Calculated properties

S₄Se₂Sn₂Zr in Cm, monoclinic (+0.8% uniaxial strain parallel to [010]) was studied in rev-vdW-DF2, where its strain energy Es equals 0.474 meV/atom and its uniaxial stress (tension positive) equals 0.819 GPa. The (101̄1) facet of C14 Mn₂Nb (terminated by half a layer of Mn, with 2 Mn beneath) was studied in r2SCAN, where its mean tensile surface stress (τ11 + τ22)/2 equals 0.8 N/m. Within r²SCAN+rVV10, CrCs₂S₄Ti in Fddd, orthorhombic is found to have a closest Ti–S contact distance of 2.28 angstrom, a closest Cr–S contact distance of 2.33 angstrom and a closest Cs–S contact distance of 3.64 angstrom. C4H5N2O3P in P21/c was studied in r²SCAN+rVV10, where its effective mass of electrons equals 3.60 m₀. AuIn₂Te₄ in P3m1, trigonal was studied in r²SCAN+rVV10, where its DOS at EF with SOC equals 0.26 per eV per atom. Within r2SCAN, Hf₂N₂Se in P6₃/mmc, hexagonal (T/K = 300) is found to have a lattice thermal conductivity κL of an individual 100 nm crystallite along the a axis of 14 W m⁻¹ K⁻¹, a single-grain lattice thermal conductivity κl (b axis, 100 nm grain) of 14 W m⁻¹ K⁻¹ and a lattice thermal conductivity κL of an individual 100 nm crystallite along the c axis of 5.4 W m⁻¹ K⁻¹. CCoFe₂Lu in P4/mmm, tetragonal (in the unit cell of ScFe₂CoC) was studied in r2SCAN, where its mean nearest-neighbor separation equals 2.094 angstrom and its average nearest-neighbor distance at the 12-coordinate Lu site equals 2.741 angstrom. Within r²SCAN+rVV10, C₁₃H₁₅N₃O₃ in Cc, monoclinic is found to have a formation energy relative to the convex hull of 141 meV/atom, an E_coh of 4.93 eV per atom and a volumetric mass density of 1.49 g/cm³. Within r²SCAN+SOC, electrons in Ba4SrAu2O8 in I4/mmm is found to have a (PF/τ)_max (300 K) of 5.1 ×10¹⁰ W/(m K² s), a (PF/τ)_max (600 K) of 14 ×10¹⁰ W/(m K² s) and a (PF/τ)_max (900 K) of 24 ×10¹⁰ W/(m K² s). Within r2SCAN, BPd₄Pt₂Y₂ in I4/mmm, tetragonal is found to have a B-site Vzz of -0.99 ×10²¹ V/m², a ηQ(B) of 0.00, an absolute value of eQV_zz/h at the boron nucleus of 0.967 MHz and a highest B NQR frequency of 0.484 MHz. Cu₂O₁₅V₆ in P1̄, triclinic was studied in r²SCAN+U, where its Cu-site Vzz equals -6.23 ×10²¹ V/m², its ηQ(Cu) equals 0.93, its absolute value of eQV_zz/h at the copper nucleus equals 33.1 MHz and its highest Cu NQR frequency equals 18.8 MHz. Mg incorporated on the Tb sublattice in CsSe₃TbZn in Cmcm, orthorhombic was studied in r²SCAN+rVV10 with HSE06 band edges (remark: further charges may be stable), where its E_ZPL (electron capture, initial charge 0) equals 2.29 eV, its Franck–Condon relaxation energy on electron trapping by the 0 charge state equals 0.94 eV, its average vibrational quantum for electron capture by a centre of charge 0 equals 18 meV, its HR factor S, lower limit (e⁻ capture, charge state 0) equals 53.0, its classical barrier for electron capture by multiphonon emission at a center of charge 0 equals 0.49 eV and its emission peak energy for radiative electron capture in charge state 0 equals 1.35 eV. Within MACE-MPA-0 (machine-learned potential), Ti3Ir2NiGa3 in P-62m is found to have a softest optical mode frequency at q = 0 (negative if unstable) of 66.64 cm-1. Sr2SiO4 in Fddd was studied in AM05, where its mean atomic volume equals 15.2 Å³ per atom. Mg migration by the vacancy mechanism in AlN in P63mc (wurtzite, on Al's site, paired with a vacancy of Al, charge -4) was studied in r2SCAN (remark: The guest and the vacancy have formal charges of one sign, so they may repel, and be kept together only by the definition), where its ΔEm for migration in the (0 0 1) plane equals 2.38 eV, its energy of the highest-lying transition state in which the impurity atom moves equals 1.51 eV and its upper limit of the migration energy for three-dimensional diffusion equals 2.82 eV. Ba₂Cu₃S₆V in C2/c, monoclinic was studied in r2SCAN, where its mean atomic volume equals 22.0 Å³ per atom.